When TiMnNiAl in F-43m is calculated with r²SCAN, the rms atomic displacement of titanium per Cartesian direction at 0 K is 0.039 angstrom, the rms atomic displacement of manganese per Cartesian direction at 0 K is 0.037 angstrom, the rms atomic displacement of nickel per Cartesian direction at 0 K is 0.038 angstrom and the rms atomic displacement of aluminum per Cartesian direction at 0 K is 0.046 angstrom.